Calculations on trigonal IrAl3 intermetallic [P-3m1] with SG4 yield a volume of 15.1 Å³/atom.